First-principles data

orthorhombic MnTiO3 (manganese metatitanate) in Imma by CHGNet 0.3.0 (machine-learned potential) (remark: not the ground state) => cell volume 215.5 Å³, number of atoms in the cell 20
trigonal S2Sr3Te in P-3m1 by GGA-PBEsol => volume of the conventional unit cell (6 atoms) 176.9 Å³